Calculated properties

RhIn2 in Pnma, No. 62 was studied in PET-OMat-S (machine-learned potential) (remark: doubtful: it relaxed to a cell whose proportions differ from the given one's by over 8%), where its volume per atom equals 20.1 Å^3/atom.